Calculated properties

Compound; Space group; Method; Result
Hf2CuIr; Fm-3m, #225; PBEsol; "unit cell volume (Z = 4) 268.3 Å³; volume per atom 16.77 Å³"
PbHgSeTe; Pmm2, #25; PBE; "cell volume V 156.1 Å³; number of atoms in the cell 4"
Cu2ZrCl6; R-3; r2SCAN+D4; "volume of the unit cell (hexagonal axes, 27 atoms) 621.3 Å³; volume per atom 23.01 Å³"
Na4SSe; P4/mmm, #123; mBEEF; "volume of the conventional unit cell 145.1 Å³; number of formula units Z 1"
Cu2IrAg; Pmmm, #47; optB88-vdW; "volume of the conventional unit cell (4 atoms) 56.77 Å³; volume per atom 14.19 Å³"
LiNi3; Pm-3m, #221; HSE06; "conventional cell volume 43.48 Å³; number of atoms in the cell 4; volume per atom 10.87 Å³"
cubic K2SiF6; Fm-3m; PBEsol; "cell volume 525.8 Å³; number of formula units Z 4"
SmCuGa3; I4mm, #107; r2SCAN; "unit cell volume 179.8 Å³; number of formula units Z 2; volume per atom 17.98 Å³"